Simulation summary

Hf2Mn3Si (C2/m)
functional: r²SCAN
energy above the ground-state hull: 60 meV per atom
cohesion energy: 4.91 eV atom⁻¹
DOS at EF: 0.67 per eV per atom
band value of the electronic specific heat coefficient: 9.48 mJ/(mol K²)
density: 10.1 g/cm³
ΔEf with SOC: -0.402 eV atom⁻¹

Nb₁₂RhAu₃ (Pmmm, no. 47)
functional: r²SCAN
energy above the ground-state hull: 4 meV per atom
cohesion energy: 5.98 eV atom⁻¹
DOS at EF: 1.32 per eV per atom
band value of the electronic specific heat coefficient: 49.6 mJ/(mol K²)
density: 10.68 g/cm³
ΔEf with SOC: -0.201 eV atom⁻¹

FePd₇ (Fm-3m, no. 225)
functional: r²SCAN
energy above the ground-state hull: 38 meV per atom
cohesion energy: 4.24 eV atom⁻¹
DOS at EF: 1.03 per eV per atom
band value of the electronic specific heat coefficient: 19.36 mJ/(mol K²)
density: 11.33 g/cm³

Sc₄Si₂C (C2/m, no. 12)
functional: r²SCAN
energy above the ground-state hull: 96 meV per atom
cohesion energy: 5.43 eV atom⁻¹
DOS at EF: 0.42 per eV per atom
band value of the electronic specific heat coefficient: 7.00 mJ/(mol K²)
density: 3.37 g/cm³

Ti₈Ta₂Rh (C2/m, no. 12)
functional: r²SCAN
energy above the ground-state hull: 42 meV per atom
cohesion energy: 5.49 eV atom⁻¹
DOS at EF: 1.00 per eV per atom
band value of the electronic specific heat coefficient: 26.0 mJ/(mol K²)
density: 7.58 g/cm³
ΔEf with SOC: -0.143 eV atom⁻¹

TaFe₄ (I4/m, no. 87)
functional: r²SCAN
energy above the ground-state hull: 43 meV per atom
cohesion energy: 5.33 eV atom⁻¹
DOS at EF: 0.58 per eV per atom
band value of the electronic specific heat coefficient: 6.85 mJ/(mol K²)
density: 10.52 g/cm³
ΔEf with SOC: -0.013 eV atom⁻¹

Sc4CI2Br3 (C2/m)
functional: r²SCAN+rVV10
energy above the ground-state hull: 16 meV per atom
cohesion energy: 4.64 eV atom⁻¹
DOS at EF: 0.44 per eV per atom
band value of the electronic specific heat coefficient: 10.5 mJ/(mol K²)
density: 4.68 g/cm³
ΔEf with SOC: -1.442 eV atom⁻¹

Mg₂Rh₃Al₉ (C2/c, no. 15)
functional: r²SCAN
energy above the ground-state hull: 28 meV per atom
cohesion energy: 4.29 eV atom⁻¹
DOS at EF: 0.32 per eV per atom
band value of the electronic specific heat coefficient: 10.6 mJ/(mol K²)
density: 4.45 g/cm³

YCu₂Al (P6₃/mmc, no. 194)
functional: r²SCAN
energy above the ground-state hull: 16 meV per atom
cohesion energy: 4.27 eV atom⁻¹
DOS at EF: 0.56 per eV per atom
band value of the electronic specific heat coefficient: 5.28 mJ/(mol K²)
density: 5.83 g/cm³

Zr₆Ni₂N (C2/m, no. 12)
functional: r²SCAN
energy above the ground-state hull: 11 meV per atom
cohesion energy: 6.03 eV atom⁻¹
DOS at EF: 0.72 per eV per atom
band value of the electronic specific heat coefficient: 15.39 mJ/(mol K²)
density: 6.96 g/cm³

cubic Laves phase NaAu₂
functional: r²SCAN
energy above the ground-state hull: 0.0 meV per atom
cohesion energy: 3.03 eV atom⁻¹
DOS at EF: 0.25 per eV per atom
band value of the electronic specific heat coefficient: 1.77 mJ/(mol K²)
density: 11.46 g/cm³
ΔEf with SOC: -0.390 eV atom⁻¹

Sc₄PN₂ (Cmcm, no. 63)
functional: r²SCAN
energy above the ground-state hull: 78 meV per atom
cohesion energy: 5.84 eV atom⁻¹
DOS at EF: 0.40 per eV per atom
band value of the electronic specific heat coefficient: 6.58 mJ/(mol K²)
density: 3.90 g/cm³